| Formula | Space group | Case | Method | Computed band gap [eV] |
|---|---|---|---|---|
| Sr2CaAs2 | Ibam | - | r2SCAN+rVV10 | 1.5 |
| WNbSeTe3 | P3m1 | +0.75% shear strain between [1-100] and [11-20] | r2SCAN+rVV10 | 0.0 |